Computed values

Crystal & Space group & Case & Functional & Result \\
\hline
Zr5Si3 & I4/mcm & - & DFT (r2SCAN) & electrons per atom (filled shells, Zr 4d) 3.1; band centre from the Fermi level (filled shells, Zr 4d) -1.62 eV; electrons per atom (filled shells, Si 3p) 3.0; band centre from the Fermi level (filled shells, Si 3p) -2.77 eV \\
Fe1 O1 Pd1 Te1 & P4/nmm, No. 129 & uniaxially strained by -0.5% along [110] & optB88-vdW+U & net magnetic moment 1.03 μB per atom \\
F1 Ho1 S1 & P4/nmm, No. 129 & - & DFT (r2SCAN) & mean longitudinal polar phonon 43 meV \\
Ac1 Ba1 N4 Tc1 & P2$_1$/m, No. 11 & - & r2SCAN + SOC & r2SCAN gap with the coupling 2.11 eV \\
NiPdF6 & R-3 & - & r2SCAN+U & bulk modulus 50 GPa \\
orthorhombic perovskite NdScO$_3$ & - & - & DFT (r2SCAN) & highest polar longitudinal frequency 663 cm-1 \\
Hf1 Pt1 Te6 Zr1 & P3m1, No. 156 & - & r2SCAN+D3(BJ) & lowest optical phonon at the zone centre (negative if imaginary) 20.06 cm⁻¹ \\
NaLiY2F8 & Cmcm & electrons & HSE06 + SOC & Seebeck coefficient at 900 K (doping 1e+18 per cm³) -579 μV/K; Seebeck coefficient at 900 K (doping 1e+19 per cm³) -382 μV/K; Seebeck coefficient at 900 K (doping 1e+20 per cm³) -195 μV/K; Seebeck coefficient at 900 K (doping 1e+21 per cm³) -54 μV/K \\
O14 S2 Sm2 Te2 Zn1 & P-1, No. 2 & T = 300 K & DFT (r2SCAN) & isochoric heat capacity 2.10 MJ/(m³ K) \\
Sb4 W5 & I4/m, No. 87 & - & DFT (r2SCAN) & electrons per atom (filled shells, W 5d) 5.2; band centre from the Fermi level (filled shells, W 5d) -3.05 eV; electrons per atom (filled shells, Sb 5s) 1.6; band centre from the Fermi level (filled shells, Sb 5s) -10.51 eV; electrons per atom (filled shells, Sb 5p) 3.3; band centre from the Fermi level (filled shells, Sb 5p) -4.41 eV \\
Al2 Ba2 Sb3 & C2/m, No. 12 & - & r2SCAN+rVV10 & mean Bader charge (Ba) 1.29 e; mean Bader charge (Al) 1.28 e; mean Bader charge (Sb) -1.71 e \\
(10-10)-oriented Ag1 Er1 Pb1 surface & P-62m, No. 189 & - & DFT (r2SCAN) & surface energy 1.09 J/m² \\